First-principles data

monoclinic In5Lu6SbO18 in #8, carriers: both; HSE06 (remark: or more); hole mass in HSE06, in the heaviest direction 50 mₑ